DFT results

Compound & Space group & Theory & Unit cell volume (9 atoms) [Å³] \\
\hline
BaFeGeO6 & P312 & SevenNet-l3i5 (machine-learned potential) & 128.9 \\